crystal  space group  functional  result
H1 K1 O10 P3 Y1  P$\bar{1}$  r²SCAN  unit cell volume 411.2 Å³; number of formula units Z 2
Ir2 Mg1 Rh1 Y3 Zn2  Amm2  GGA-PBEsol  unit cell volume (18 atoms) 339.6 Å³
Pr2 S6 Sc3  C2/m  r²SCAN+rVV10  unit cell volume 481.6 Å³; number of atoms in the cell 22
Zr2Se  Pnnm  r²SCAN  unit cell volume (36 atoms) 729.7 Å³
Cu1 Ir5 S8  F$\bar{4}$3m  r²SCAN  unit cell volume (56 atoms) 958.7 Å³; volume per atom 17.12 Å³
I6 La1 Li3  C2/m  r²SCAN+rVV10  unit cell volume (20 atoms) 696.6 Å³; volume per atom 34.83 Å³
NbRu5Al4  P4/mmm  GGA-PBEsol  unit cell volume (Z = 1) 137.0 Å³
Mg2HgZn2Se5  I-4m2  PET-MAD-S 1.6+D3(BJ) (machine-learned potential)  unit cell volume (20 atoms) 500.5 Å³
B2 C1 V2  R$\bar{3}$m  r²SCAN  unit cell volume (hexagonal axes, 15 atoms) 124.7 Å³
F5 O1 Ti2  Imm2  GGA-PBEsol  unit cell volume 227.9 Å³; number of formula units Z 2
Al1 As1  Pa$\bar{3}$  GGA-PBEsol  unit cell volume (16 atoms) 334.1 Å³
Bi1 S1 Sb1 Te2  Pm  GGA-PBEsol  unit cell volume 305.2 Å³; number of atoms in the cell 10
Ba1 O6 W2  P$\bar{3}$1m  GGA-PBEsol  unit cell volume (9 atoms) 137.5 Å³
H6 Ir1 Pb1 Rb1  F$\bar{4}$3m  vdW-DF-cx  unit cell volume 481.6 Å³; number of atoms in the cell 36
RuB2  Pmmn  PET-MAD-S 1.6 (machine-learned potential)  unit cell volume 53.73 Å³; number of formula units Z 2
ordered Mg$_{0.75}$Cd$_{0.125}$Zn$_{0.125}$  I4/mmm  LAK  unit cell volume 340.5 Å³; number of atoms in the cell 16
NbPtIn  F-43m  r²SCAN  unit cell volume (12 atoms) 242.8 Å³
InGaS3  R32  PET-MAD-S 1.6 (machine-learned potential)  unit cell volume (hexagonal axes) 605.1 Å³; number of formula units Z 6
TaAs  P63/mmc  GGA-PBE  unit cell volume 70.23 Å³; number of formula units Z 2
CuPtO2  Pmmm  r²SCAN  unit cell volume (Z = 1) 47.60 Å³
Cd1 S2 Zn1  Cm  optB88-vdW  unit cell volume 372.0 Å³; number of formula units Z 4
pyrite-type CdSe$_{2}$  -  PET-OMat-S (machine-learned potential)  unit cell volume (Z = 4) 309.4 Å³
NbCr2Rh3  Pmma  GGA-PBE  unit cell volume 172.2 Å³; number of atoms in the cell 12; volume per atom 14.35 Å³
Al1 Cu4 Ti2  R$\bar{3}$m  r²SCAN  unit cell volume (hexagonal axes) 279.7 Å³; number of atoms in the cell 21
Ga2 Ir2 Mg1 Y1  P$\bar{3}$m1  r²SCAN  unit cell volume (Z = 1) 105.6 Å³; volume per atom 17.60 Å³
Cs4Ca2Cl4IBr3  Amm2  PET-OMAD-S (machine-learned potential)  unit cell volume 1037 Å³; number of formula units Z 2
Au1 Cd1 Ga1 La1  F$\bar{4}$3m  HSE  unit cell volume (16 atoms) 365.8 Å³
Cs3TeF  Pm-3m  r²SCAN+rVV10  unit cell volume (5 atoms) 192.5 Å³; volume per atom 38.51 Å³
Mg2PN3  Cmc21  r²SCAN+D3(BJ)  unit cell volume 255.4 Å³; number of formula units Z 4
Ga7N2As5  R3m  LDA  unit cell volume (hexagonal axes, 42 atoms) 803.0 Å³
Al3 Pd4 Zn1  I4/mmm  r²SCAN  unit cell volume 226.1 Å³; number of atoms in the cell 16
F4 Li1 Na3  Pm$\bar{3}$m  GGA-PBE  unit cell volume 97.53 Å³; number of formula units Z 1; volume per atom 12.19 Å³